Simulation summary

At the r2SCAN with the gap of HSE06, with independent particles level, CdZn2S3 (Cc) shows an imaginary part of the film's refractive index at 193 nm of 1.08 and a thin-film refractive index (n) at λ = 193 nm of 3.14. At the r2SCAN with the gap of HSE06, with independent particles level, zincochromite (ZnCr2O4) shows an imaginary part of the film's refractive index at 193 nm of 0.29 and a thin-film refractive index (n) at λ = 193 nm of 2.41.